Computed values

r2SCAN predicts that ordered Hf$_{0.6}$Zr$_{0.4}$ (Cmcm) has a volume-normalized absorption cross section of a small nanosphere in water (400–700 nm) of 11 μm²/μm³ and a volume-normalized absorption cross section of a small nanosphere in water (700–1350 nm) of 4.0 μm²/μm³.
r2SCAN gives Zn6InGa6 (Immm) a volume-normalized absorption cross section of a small nanosphere in water (400–700 nm) of 3.3 μm²/μm³ and a volume-normalized absorption cross section of a small nanosphere in water (700–1350 nm) of 0.91 μm²/μm³.
r2SCAN gives InNb (I4/mmm) a volume-normalized absorption cross section of a small nanosphere in water (400–700 nm) of 9.9 μm²/μm³ and a volume-normalized absorption cross section of a small nanosphere in water (700–1350 nm) of 4.1 μm²/μm³.
r2SCAN predicts that Al$_9$Y$_{11}$Zn$_4$ (Cmmm) has a volume-normalized absorption cross section of a small nanosphere in water (400–700 nm) of 14 μm²/μm³ and a volume-normalized absorption cross section of a small nanosphere in water (700–1350 nm) of 4.7 μm²/μm³.
r2SCAN predicts that K$_3$S$_6$ScZr$_2$ (C2/m) has a volume-normalized absorption cross section of a small nanosphere in water (400–700 nm) of 3.2 μm²/μm³ and a volume-normalized absorption cross section of a small nanosphere in water (700–1350 nm) of 17 μm²/μm³.
r2SCAN gives IrScSn (P6$_3$/mmc) a volume-normalized absorption cross section of a small nanosphere in water (400–700 nm) of 14 μm²/μm³ and a volume-normalized absorption cross section of a small nanosphere in water (700–1350 nm) of 7.9 μm²/μm³.
r2SCAN predicts that Ga$_3$Hf$_3$Ni$_2$Rh (P$\bar{6}$2m) has a volume-normalized absorption cross section of a small nanosphere in water (400–700 nm) of 9.7 μm²/μm³ and a volume-normalized absorption cross section of a small nanosphere in water (700–1350 nm) of 4.7 μm²/μm³.
r2SCAN predicts that CaPd$_6$Sc$_5$ (Cmmm) has a volume-normalized absorption cross section of a small nanosphere in water (400–700 nm) of 34 μm²/μm³ and a volume-normalized absorption cross section of a small nanosphere in water (700–1350 nm) of 5.6 μm²/μm³.
r2SCAN gives Y2TiInN (P4/mmm) a volume-normalized absorption cross section of a small nanosphere in water (400–700 nm) of 15 μm²/μm³ and a volume-normalized absorption cross section of a small nanosphere in water (700–1350 nm) of 4.4 μm²/μm³.
r2SCAN predicts that YZr$_5$ (P$\bar{6}$2m) has a volume-normalized absorption cross section of a small nanosphere in water (400–700 nm) of 12 μm²/μm³ and a volume-normalized absorption cross section of a small nanosphere in water (700–1350 nm) of 4.0 μm²/μm³.
r2SCAN predicts that CaMg11Zn (C2/m) has a volume-normalized absorption cross section of a small nanosphere in water (400–700 nm) of 8.2 μm²/μm³ and a volume-normalized absorption cross section of a small nanosphere in water (700–1350 nm) of 2.1 μm²/μm³.
r2SCAN gives Al$_5$Au$_4$Ca$_2$ (Fmmm) a volume-normalized absorption cross section of a small nanosphere in water (400–700 nm) of 18 μm²/μm³ and a volume-normalized absorption cross section of a small nanosphere in water (700–1350 nm) of 4.9 μm²/μm³.
r2SCAN gives Ag$_4$AlLa$_2$Zn$_3$ (P$\bar{4}$m2) a volume-normalized absorption cross section of a small nanosphere in water (400–700 nm) of 32 μm²/μm³ and a volume-normalized absorption cross section of a small nanosphere in water (700–1350 nm) of 4.3 μm²/μm³.
r2SCAN gives Cu$_2$GaOsSc$_4$ (R$\bar{3}$m) a volume-normalized absorption cross section of a small nanosphere in water (400–700 nm) of 15 μm²/μm³ and a volume-normalized absorption cross section of a small nanosphere in water (700–1350 nm) of 9.9 μm²/μm³.
r2SCAN predicts that Ag$_4$CaPd (F$\bar{4}$3m) has a volume-normalized absorption cross section of a small nanosphere in water (400–700 nm) of 30 μm²/μm³ and a volume-normalized absorption cross section of a small nanosphere in water (700–1350 nm) of 3.4 μm²/μm³.
r2SCAN gives Ca2IrN2 (I4/mmm) a volume-normalized absorption cross section of a small nanosphere in water (400–700 nm) of 19 μm²/μm³ and a volume-normalized absorption cross section of a small nanosphere in water (700–1350 nm) of 8.1 μm²/μm³.
r2SCAN gives Ga$_2$NiZn$_8$ (C2/m) a volume-normalized absorption cross section of a small nanosphere in water (400–700 nm) of 8.0 μm²/μm³ and a volume-normalized absorption cross section of a small nanosphere in water (700–1350 nm) of 2.6 μm²/μm³.
r²SCAN+rVV10 gives La$_5$Se$_6$ (C2/m) a volume-normalized absorption cross section of a small nanosphere in water (400–700 nm) of 9.0 μm²/μm³ and a volume-normalized absorption cross section of a small nanosphere in water (700–1350 nm) of 25 μm²/μm³.
r2SCAN gives PtS$_2$Sc$_6$Se$_3$ (C2/m) a volume-normalized absorption cross section of a small nanosphere in water (400–700 nm) of 28 μm²/μm³ and a volume-normalized absorption cross section of a small nanosphere in water (700–1350 nm) of 11 μm²/μm³.
r2SCAN predicts that CuIn$_4$Zr$_5$ (P4/mmm) has a volume-normalized absorption cross section of a small nanosphere in water (400–700 nm) of 15 μm²/μm³ and a volume-normalized absorption cross section of a small nanosphere in water (700–1350 nm) of 6.7 μm²/μm³.
r2SCAN predicts that B$_3$BeW$_4$ (Pmm2) has a volume-normalized absorption cross section of a small nanosphere in water (400–700 nm) of 15 μm²/μm³ and a volume-normalized absorption cross section of a small nanosphere in water (700–1350 nm) of 4.4 μm²/μm³.
r2SCAN predicts that Hf$_4$MnRu$_3$ (P4/mmm) has a volume-normalized absorption cross section of a small nanosphere in water (400–700 nm) of 9.5 μm²/μm³ and a volume-normalized absorption cross section of a small nanosphere in water (700–1350 nm) of 4.3 μm²/μm³.
r2SCAN predicts that Hf2Fe2Al (Cmmm) has a volume-normalized absorption cross section of a small nanosphere in water (400–700 nm) of 13 μm²/μm³ and a volume-normalized absorption cross section of a small nanosphere in water (700–1350 nm) of 4.5 μm²/μm³.
r²SCAN+rVV10 gives PdSbSr (I4$_1$md) a volume-normalized absorption cross section of a small nanosphere in water (400–700 nm) of 24 μm²/μm³ and a volume-normalized absorption cross section of a small nanosphere in water (700–1350 nm) of 12 μm²/μm³.